Calculated properties

r2SCAN meta-GGA run on cubic intermetallic TaMoZn4 in F-43m, cubic finished: absorptive part of the interband relative permittivity at 0.5 eV = 33, absorptive part of the interband relative permittivity at 0.75 eV = 30, absorptive part of the interband relative permittivity at 1 eV = 24, absorptive part of the interband relative permittivity at 1.25 eV = 34, absorptive part of the interband relative permittivity at 1.5 eV = 24, absorptive part of the interband relative permittivity at 2 eV = 21
r2SCAN meta-GGA run on Pt8Zn2Ga in C2/m finished: g(EF) = 0.70 per eV per atom
r2SCAN meta-GGA run on tetragonal intermetallic NiPd2Pt2 in I4/mmm, tetragonal finished: net magnetic moment μ = 0.46 Bohr magnetons per atom
r2SCAN+U run on cubic perovskite VSrO3 finished: V 3d orbital occupancy per atom = 3.0, barycentre of the filled part of the V 3d band referenced to the Fermi energy = -4.35 eV, O 2p orbital occupancy per atom = 5.0, barycentre of the filled part of the O 2p band referenced to the Fermi energy = -4.38 eV
r2SCAN meta-GGA run on orthorhombic Yb3O4Br in Cmcm, orthorhombic finished: Js = 0.27 T
PET-MAD-S 1.6 (machine-learned potential) run on tetragonal LaZrAs (lanthanum zirconium arsenide) in P4/nmm, tetragonal finished: lowest Γ-point phonon frequency excluding acoustic modes (imaginary reported as negative) = 77.48 1/cm
r2SCAN meta-GGA run on CaZn2.5Pt2.5 in P6/mmm, hexagonal, randomly mixed alloy finished: alloy formation energy relative to the end members = -263.4 meV atom⁻¹, ΔH_mix/[x(1 − x)] = -1.264 eV per shared site, ρ_calc = 10.95 g/cm3, deviation from Vegard's law, (V − V_Vegard)/V_Vegard = -0.6 %
r2SCAN+U+rVV10 run on monoclinic Y2MgSnO6 (yttrium magnesium tin oxide) in P2_1/c, monoclinic, no spin finished: cell volume per atom = 11.9 A^3/atom
optB88-vdW run on triclinic PdPtSn2S8 (palladium platinum tin sulfide) in P-1, triclinic, +1.2% biaxial strain in the (100) plane finished: calculated lowest direct band-gap energy E_dir = 1.005 eV
r2SCAN meta-GGA run on orthorhombic intermetallic Zr3Zn2Ga in Cmmm, orthorhombic finished: rigidity modulus = 30.8 GPa, modulus of elasticity in tension = 84.6 GPa, Poisson ratio (ν) = 0.37, ρ_calc = 7.12 g/cm3, hydrostatic bulk modulus = 111 GPa, universal anisotropy factor AU = 13
r2SCAN meta-GGA run on Ag5SnSe6 in C2/m finished: barycentre of the filled part of the Se 4p band referenced to the Fermi energy = -3.01 eV
r2SCAN+rVV10 run on monoclinic NaSr2NpTe4 (sodium strontium neptunium telluride) in P2/m, monoclinic finished: unsigned on-site spin magnetic moment (Np, w/ SOC) = 3.72 μ_B
r2SCAN+rVV10 run on rhombohedral K3Dy3PaS8 (potassium dysprosium protactinium sulfide) in R-3m, rhombohedral finished: me* = 0.85 m₀
r2SCAN meta-GGA run on orthorhombic intermetallic SrPdIn in Pnma, orthorhombic finished: λep = 0.30, relative contribution of the three lowest phonon branches to λ = 22 %, critical temperature for superconductivity = 0.00 K, anisotropic superconducting transition temperature = 0.00 K, γ (with electron-phonon mass enhancement) = 4.3 mJ/(K² mol of formula units), total DOS at the Fermi level (both spins) = 0.46 per eV per atom
r2SCAN+U run on Co2GeF8 in P-1 finished: elastic stiffness C45 = 6.2 GPa, elastic stiffness C46 = 8.9 GPa, elastic stiffness C56 = -3.4 GPa
r2SCAN+rVV10 shifted to the HSE06 gap run on triclinic NpCsSiS4 in P-1, triclinic finished: zero-frequency electronic refractive index = 2.14, electronic dielectric constant = 4.56, refractive index at a wavelength of 589 nm = 2.21, birefringence in the long-wavelength limit = 0.093, double refraction for 589 nm light = 0.120, V-number = 18